## Hf₃NiPd₃As₄ [Pm, monoclinic]
r2SCAN meta-GGA results
plasma frequency: 0.84 eV
rms Fermi velocity: 2.27 ×10⁵ m/s
resistivity times mean free path: 178 ×10⁻¹⁶ Ω m²
lowest plasma frequency: 0.59 eV
highest plasma frequency: 0.98 eV
resistivity times mean free path along best axis: 118 ×10⁻¹⁶ Ω m²

## monoclinic BaSi₂O₅, hole transport
HSE06+SOC results
remark: The holes are so heavy that they may hop rather than move in bands, which the calculation assumes
Seebeck coefficient at 300 K (doping 1e+18 per cm³): 669 μV/K
Seebeck coefficient at 300 K (doping 1e+19 per cm³): 471 μV/K
Seebeck coefficient at 300 K (doping 1e+20 per cm³): 274 μV/K

## Ta₃Nb₄C₇ [R3̄m, rhombohedral]
optPBE-vdW results
density of states within about 0.4 eV of the Fermi level: 0.346 states/eV per atom

## KCeMo₂O₈ [P3̄m1, trigonal]
r2SCAN+U results
formation energy: -2.48 eV/atom

## BaPbCr₂O₈ [C2/m, monoclinic]
r2SCAN meta-GGA results
electron mass (along b): 1.4 m_e
electron mass (at 15° from a): 2.1 m_e
electron mass (at 15° from the normal to the ab plane): 6.7 m_e

## NH4Zn(HPO4)(H2PO4) [P21/c]
r2SCAN+rVV10 results
distance to the next valence band: 0.00 eV

## orthorhombic MoF₆
r2SCAN+rVV10 results
field gradient Vzz (Mo): 0.35 ×10²¹ V/m²
field gradient's asymmetry (Mo): 0.19
quadrupole coupling size (Mo): 0.184 MHz
highest NQR line (Mo): 0.055 MHz

## Sr₂SnVO₆ [P2₁/c, monoclinic]
r2SCAN+U results
volume: 12.4 Å³/atom